Calculated properties

crystal, symmetry, system, functional, remark, result
MgTi₅Ni₆, C2/m, -, r²SCAN+rVV10, -, density of states within about 0.4 eV of the Fermi energy 0.930 states/eV per atom
Mg3Hg2O5, Immm, -, r²SCAN, doubtful: the gap is so narrow that the bands may be crossed or inverted, calculated smallest direct gap 0.373 eV
PtGeSi, Imm2, -, OFR2, -, formation enthalpy 0.04 eV atom⁻¹
Nb(110) on YOF(0001) (rhombohedral oxyfluoride structure), -, -, r²SCAN+rVV10, -, interlayer distance at the interface 2.32 Å
KH₄F₅, I4₁/a, "Na atom occupying a K lattice site, in the growth that favours it most", r²SCAN with HSE06 band edges, -, energy of formation for net charge 0 with the electron chemical potential at the VBM 0.00 eV
Mg₃AgAu₅, P6₃/mcm, -, r²SCAN, -, zz component of the Mg electric-field-gradient tensor in its principal axis system 0.89 ×10²¹ V/m²; EFG asymmetry parameter η at the Mg site 0.14; unsigned quadrupole coupling constant (QCC) of Mg 4.29 MHz; highest pure quadrupole resonance frequency of magnesium 1.28 MHz; zz component of the Ag electric-field-gradient tensor in its principal axis system -3.74 ×10²¹ V/m²; EFG asymmetry parameter η at the Ag site 0.00
ErAs, Fm-3m, -, r²SCAN, -, elastic shear modulus 61.8 GPa; modulus of elasticity 150 GPa; Poisson's ratio σ 0.21; density ρ 8.48 g cm⁻³; bulk modulus 85.9 GPa; AU 0.45
Fd-3m La2Hf2O7(110) on Cmcm Ta3N5(001), -, -, r²SCAN+rVV10, -, work of separation 1.73 J/m2; shortest interfacial contact distance 1.99 Å; dipole-induced potential shift at the interface -0.154 eV
ZrMoO4, I41/amd, -, r²SCAN+U shifted to the HSE06 gap, -, long-wavelength limit of the optical refractive index n∞ 2.43; high-frequency dielectric constant 5.92; n at 589 nm 2.52; static electronic birefringence 0.014; optical birefringence at 589 nm 0.019; reciprocal dispersive power 22
Ni3Te4, R-3m, -, DFT-LDA, doubtful: it includes the strain energy of another functional's geometry, formation enthalpy -0.16 eV atom⁻¹
CaGa4O7, C2/c, -, GW (G0W0 from r²SCAN), -, calculated bandgap 5.31 eV
YCuSeS, P3m1, electron carriers, r²SCAN+SOC, -, thermopower at 300 K for a doping level of 1e+18 cm⁻³ -668 uV/K; thermopower at 300 K for a doping level of 1e+19 cm⁻³ -471 uV/K; thermopower at 300 K for a doping level of 1e+20 cm⁻³ -278 uV/K; thermopower at 300 K for a doping level of 1e+21 cm⁻³ -108 uV/K
Pt₆AuAs, Fm3̄m, on the lattice of Pt6AuSb, GGA-PBEsol, without LO-TO splitting, highest Γ-point phonon frequency 178 cm^-1
LaSb₅O₁₂, R3̄m, "vacancy on the O sublattice, site 18h at 0.13 0.87 0.72", r²SCAN with HSE06 band edges, further charges may be stable, unpaired-electron count n_unp at a net charge of +2 0.00; unpaired-electron count n_unp at a net charge of 0 0.00; unpaired-electron count n_unp at a net charge of -1 1; unpaired-electron count n_unp at a net charge of -2 0.00
YRh₂Sb₂, P4/nmm, -, r²SCAN, -, D(EF) 0.49 per eV per atom
ZrPt7, Fm-3m, +3% uniaxial strain along [111], r²SCAN, -, unit-cell parameter a 8.007 Å; density ρ 18.87 g cm⁻³; average nearest-neighbor distance ⟨dNN⟩ 2.794 Å; shortest Pt nearest-neighbour distance 2.794 Å; longest Pt–neighbour distance in the first coordination sphere 2.868 Å; average transverse strain -0.919 %
Ni3Ag2IrCu9, Cm, -, GGA-PBEsol, -, mean Ir-site bond distance (CN = 12) 2.620 Å
Am₅Ru₂O₁₂, C2/m, Mössbauer signal from 99Ru nuclei, r²SCAN, -, isomer shift (IS) at the Ru site relative to Ru metal -0.33 mm/s; Ru quadrupole coupling constant 0.30 mm/s; zz component of the Ru electric-field-gradient tensor in its principal axis system 3.88 ×10²¹ V/m²; EFG asymmetry parameter η at the Ru site 0.52
Li3TaO4, C2/m, -, r²SCAN, -, elastic constant C44 86.0 GPa; elastic constant C55 68.8 GPa; elastic constant C66 18.5 GPa; elastic constant C15 27.1 GPa; elastic constant C25 23.5 GPa; elastic constant C35 6.6 GPa
Pt₅ZnAl₂, Cmmm, -, r²SCAN, -, orbital-resolved DOS at EF for Pt 5d (eV⁻¹ per Pt atom) 0.15; orbital-resolved DOS at EF for Zn 3d (eV⁻¹ per Zn atom) 0.004; orbital-resolved DOS at EF for Al 3p (eV⁻¹ per Al atom) 0.090
AlB₈, P1̄, -, r²SCAN, -, calculated bandgap 0.00 eV
ordered Cs₀.₅RbNa₁.₅P, R3̄m, on the lattice of CsRb2Na3As2, HSE, -, average nearest-neighbor distance ⟨dNN⟩ 3.119 Å; mean P-site bond distance (CN = 3) 2.799 Å
La₄P₃Te, P6₃/mmc, -, r²SCAN+rVV10, -, orbital-resolved DOS at EF for La 5d (eV⁻¹ per La atom) 0.38; orbital-resolved DOS at EF for La 4f (eV⁻¹ per La atom) 0.043; orbital-resolved DOS at EF for P 3p (eV⁻¹ per P atom) 0.049; orbital-resolved DOS at EF for Te 5s (eV⁻¹ per Te atom) 0.002; orbital-resolved DOS at EF for Te 5p (eV⁻¹ per Te atom) 0.028
GeVO₂, C2/m, -, r²SCAN+U, -, unsigned quadrupole coupling constant (QCC) of V 8.89 MHz; highest pure quadrupole resonance frequency of vanadium 1.83 MHz; zz component of the O electric-field-gradient tensor in its principal axis system 3.98 ×10²¹ V/m²; EFG asymmetry parameter η at the O site 0.27; unsigned quadrupole coupling constant (QCC) of O 2.47 MHz; highest pure quadrupole resonance frequency of oxygen 0.729 MHz
Cs₂Pd₂CoS₄, Fmmm, -, HSE, -, volume 26.9 Å³/atom
AgScO2, R-3m, -, r²SCAN, -, volume 16.6 Å³/atom
Ti₂NiPt, P4mm, -, GGA-PBEsol, -, lowest ω_opt(Γ) (< 0 if imaginary) 117.5 cm^-1
Ra₂Si, Pnma, -, HSE, -, volume 42.3 Å³/atom
MgMnPd2, P4/mmm, -, r²SCAN, -, net spin moment 0.00 μB/atom
Zn₆S₃Se₂Te, P3m1, +1.5% biaxial strain in the (0001) plane, HSE, -, lowest ω_opt(Γ) (< 0 if imaginary) 33.20 cm^-1
Ca₃MnN₃, Cmcm, -, r²SCAN, -, Bader partial charge averaged over Ca sites 1.43 e; Bader partial charge averaged over Mn sites 0.80 e; Bader partial charge averaged over N sites -1.69 e
stannite-type Cu₂CdGeTe₄, -, -, HSE, -, calculated smallest direct gap 0.74 eV; calculated Eg (with SOC) 0.46 eV; calculated Eg^dir (with SOC) 0.49 eV